Computed values

| crystal | functional | remark | Cahill minimum lattice thermal conductivity at 300 K [W/m·K] | high-temperature limit of the Cahill-Pohl minimum thermal conductivity [W/m·K] | longitudinal sound velocity v<sub>l</sub> [km/s] | S-wave velocity [km/s] |
|---|---|---|---|---|---|---|
| Si–Te–Se glass (25 at.% Si, 40 at.% Te and 35 at.% Se) | r2SCAN+rVV10 | a learned potential made the glass; its conductivities tend to be high | 0.22 | 0.23 | 2.06 | 1.12 |
| amorphous As17Te83 | r2SCAN+rVV10 | a learned potential made the glass; its conductivities tend to be high | 0.22 | 0.23 | 2.11 | 1.13 |
| amorphous La71Zr29 oxide | r2SCAN+rVV10 | a learned potential made the glass | 0.78 | 0.85 | 4.78 | 2.40 |
| AlYHfO<sub>x</sub> glass (Al:Y:Hf = 62:21:17) | r2SCAN+rVV10 | a learned potential made the glass | 1.2 | 1.4 | 6.25 | 3.30 |
| Ge–Te–Se glass (34 at.% Ge, 37 at.% Te and 29 at.% Se) | r2SCAN+rVV10 | a learned potential made the glass; its conductivities tend to be high | 0.27 | 0.27 | 2.37 | 1.27 |
| Ge–Se glass (24 at.% Ge and 76 at.% Se) | r2SCAN+rVV10 | a learned potential made the glass; its conductivities tend to be high | 0.24 | 0.24 | 2.07 | 1.14 |
| hafnium scandium oxide glass (Sc/(Hf+Sc) = 0.18) | r2SCAN+rVV10 | a learned potential made the glass | 0.90 | 0.99 | 4.72 | 2.44 |
| YSiBAlO<sub>x</sub> glass (Y:Si:B:Al = 35:30:20:15) | r2SCAN+rVV10 | a learned potential made the glass | 1.1 | 1.2 | 5.66 | 3.16 |
| hafnium barium oxide glass (Ba/(Hf+Ba) = 0.15) | r2SCAN+rVV10 | a learned potential made the glass | 0.80 | 0.87 | 4.34 | 2.27 |
| Si<sub>0.554</sub>N<sub>0.446</sub>:H glass (35 at.% H, ρ = 2.274 g/cm³) | r2SCAN+rVV10 | a learned potential made the glass | 1.4 | 1.8 | 7.50 | 4.20 |
| HfAlO<sub>x</sub> glass (Hf:Al = 73:27) | r2SCAN+rVV10 | a learned potential made the glass | 0.99 | 1.1 | 5.11 | 2.70 |
| amorphous Si78La22 oxynitride with 35% N | r2SCAN+rVV10 | a learned potential made the glass | 1.1 | 1.2 | 6.02 | 3.32 |
| amorphous Ta59Y22La19 oxide | r2SCAN+rVV10 | a learned potential made the glass | 0.80 | 0.87 | 4.40 | 2.31 |
| Ge–Si–Se glass (30 at.% Ge, 28 at.% Si and 42 at.% Se) | r2SCAN+rVV10 | a learned potential made the glass; its conductivities tend to be high | 0.47 | 0.49 | 3.55 | 2.05 |
| (Hf<sub>0.65</sub>Zr<sub>0.35</sub>)O<sub>2</sub> glass | r2SCAN+rVV10 | a learned potential made the glass | 0.94 | 1.1 | 5.00 | 2.59 |
| SiZrLaPO<sub>x</sub> glass (Si:Zr:La:P = 53:21:14:12) | r2SCAN+rVV10 | a learned potential made the glass | 0.92 | 1.0 | 5.04 | 2.84 |
| Ge–Sb–Te glass (40 at.% Ge, 14 at.% Sb and 46 at.% Te) | r2SCAN+rVV10 | a learned potential made the glass; its conductivities tend to be high | 0.30 | 0.30 | 2.55 | 1.40 |
| SiN glass (atomic ratio Si:N = 92:8, ρ = 2.439 g/cm³) | r2SCAN+rVV10 | a learned potential made the glass | 1.1 | 1.4 | 7.98 | 4.52 |
| SiCaZrBO<sub>x</sub> glass (Si:Ca:Zr:B = 55:20:17:8) | r2SCAN+rVV10 | a learned potential made the glass | 0.96 | 1.1 | 5.30 | 2.96 |
| SiC glass (atomic ratio Si:C = 67:33, ρ = 2.599 g/cm³) | r2SCAN+rVV10 | a learned potential made the glass | 1.4 | 1.8 | 8.84 | 5.49 |
| amorphous Ge26Te74 | r2SCAN+rVV10 | a learned potential made the glass; its conductivities tend to be high | 0.24 | 0.24 | 2.21 | 1.20 |
| amorphous Si75Ca25 oxynitride with 51% N | r2SCAN+rVV10 | a learned potential made the glass | 1.3 | 1.6 | 7.29 | 4.13 |
| Sn–Te–Se glass (15 at.% Sn, 78 at.% Te and 7 at.% Se) | r2SCAN+rVV10 | a learned potential made the glass; its conductivities tend to be high | 0.24 | 0.24 | 2.22 | 1.19 |
| Hf-Lu-Si-O-N glass (cation ratio Hf:Lu:Si = 50:39:11, N/(N+O) = 0.47) | r2SCAN+rVV10 | a learned potential made the glass | 0.86 | 0.95 | 4.67 | 2.48 |